Q: What does HSE06 give for TlMnCrS3 (space group P21/m)?
A: The calculated direct gap Eg^dir is 1.78 eV and the calculated band gap with SOC is 1.42 eV.

Task: estimate the r2SCAN+rVV10 result for C15H13ClN4O (space group P-1).
Answer: calculated direct gap Eg^dir 3.48 eV

Task: estimate the HSE06 result for Sr3YbIrO6 (space group R-3c).
Answer: calculated direct gap Eg^dir 2.95 eV

Q: What does HSE06 give for MnSnF4 (space group P-1)?
A: The calculated direct gap Eg^dir is 4.29 eV and the calculated band gap with SOC is 4.27 eV.